{"compound": "Ru₆NbTa₅", "space_group": "C2/m, #12", "method": "PET-OMAD-S (machine-learned potential)", "unit cell volume [Å³]": 371.7, "number of formula units Z": 2}